Computed values

Formula  Space group  Theory  Elastic constant (C44) [GPa]  Elastic constant (C55) [GPa]  Elastic constant (C66) [GPa]  Elastic constant (C15) [GPa]  Elastic constant (C25) [GPa]  Elastic constant (C35) [GPa]
MgPd2Cu2  C2/m  r2SCAN meta-GGA  68.8  39.8  55.3  34.8  2.4  -25.8